Calculated properties

[r²SCAN] Hf3TaAu8 (space group Immm): DOS within ~0.4 eV of E_F = 0.369 states/eV per atom
[r²SCAN] Hf3Fe2In3 (space group P31m, #157), Ge substitutional on In (GeIn), 1 in every 9 substituted: unit cell dimension a = 7.209 Å, unit-cell edge length c = 3.232 Å, average distance from the impurity site to the 12 nearest atoms = 2.988 Å, volume change per atom = -1.294 %
[r²SCAN+U] TlFeTeO6 (space group P-31c, #163): B/G = 2.54, longitudinal elastic wave velocity (v_l) = 5.54 km s⁻¹, speed of sound (transverse waves) = 2.82 km s⁻¹, Debye-averaged speed of sound = 3.16 km s⁻¹, Debye temperature = 408 K, minimum lattice thermal conductivity κ_min = 1.2 W/(m K)
[r²SCAN] Y6Co2Sb (space group Immm): calculated band gap including spin-orbit coupling = 0.00 eV
[r²SCAN] Zr2Ni4AlSi3 (space group P-4m2): Zr-4d N(E_F) per eV per Zr atom = 0.67, Ni-3d N(E_F) per eV per Ni atom = 0.45, Al-3p N(E_F) per eV per Al atom = 0.17, Si-3p N(E_F) per eV per Si atom = 0.22
[r²SCAN] Y2Zn17 (space group R-3m, #166): volume-normalized absorption cross section of a small nanosphere in water (400–700 nm) = 8.7 μm²/μm³, volume-normalized absorption cross section of a small nanosphere in water (700–1350 nm) = 4.4 μm²/μm³
[r²SCAN shifted to the HSE06 gap] Mg2GeO4 (space group Imma, #74): direct absorption edge (α = 1 μm⁻¹) = 5.09 eV, calculated absorption onset relative to the band gap = 0.16 eV, direct absorption edge (α = 10 μm⁻¹) = 6.18 eV, α_dir(589 nm) = 0.00 per μm, ideal solar cell efficiency for a 0.5 μm thick absorber with direct absorption only = 0.0 %
[r²SCAN] RbCa(CO3)F (space group P-6m2, #187): formation energy relative to the convex hull = 22 meV per atom, E_coh = 5.43 eV atom⁻¹, mass per unit volume = 3.24 g/cm^3
[GGA-PBEsol] HgZn7Se8 (space group P3m1, #156) (remark: doubtful): lattice thermal conductivity in the c direction at room temperature = 0.964 W/(m K)
[r²SCAN+rVV10] La6NiRu2Cl3 (space group C2/m, #12), Mössbauer signal from 99Ru nuclei: isomer shift at Ru nuclei with respect to a metallic Ru absorber = 0.57 mm/s, nuclear quadrupole coupling constant of ruthenium = -0.46 mm/s, principal EFG component V_zz at the Ru site = -5.97 ×10²¹ V/m², η of the EFG at Ru = 0.01
[r²SCAN] Ta3AgSi (space group P4bm): mean atomic volume = 16.9 Å^3/atom
[r²SCAN+rVV10] amorphous La32Zr29Mg21Hf18 oxide (remark: a learned potential made the glass; this method failed its lab check; its conductivities tend to be low): k_AF (T = 100 K) = 0.406 W/(m K), k_AF (T = 150 K) = 0.567 W/(m K), k_AF (T = 200 K) = 0.681 W/(m K), k_AF (T = 250 K) = 0.760 W/(m K), k_AF (T = 400 K) = 0.880 W/(m K), k_AF (T = 500 K) = 0.915 W/(m K)